Gd2S3 (space group Pnma) (at 300 K) was studied in DFT-r2SCAN, where its cubic anharmonic force as a percentage of the harmonic force at classical thermal displacements equals 16, its percentage of the inverse lifetime of heat-carrying phonons due to four-phonon collisions equals 6 and its percentage of κ_lat carried by phonon coherences equals 9.
Within r²SCAN+U, monoclinic SrNiP2O7 (space group No. 14) (at a temperature of 600 K) is found to have a cubic anharmonic force as a percentage of the harmonic force at classical thermal displacements of 19, a percentage of the inverse lifetime of heat-carrying phonons due to four-phonon collisions of 18 and a percentage of κ_lat carried by phonon coherences of 38.
Within DFT-r2SCAN, hexagonal Gd3MgAlS7 (space group No. 173) (at a temperature of 300 K) is found to have a cubic anharmonic force as a percentage of the harmonic force at classical thermal displacements of 17, a percentage of the inverse lifetime of heat-carrying phonons due to four-phonon collisions of 5 and a percentage of κ_lat carried by phonon coherences of 11.
AgScZrS4 (space group Imma) (at 300 K) was studied in DFT-r2SCAN, where its cubic anharmonic force as a percentage of the harmonic force at classical thermal displacements equals 21, its percentage of the inverse lifetime of heat-carrying phonons due to four-phonon collisions equals 10 and its percentage of κ_lat carried by phonon coherences equals 11.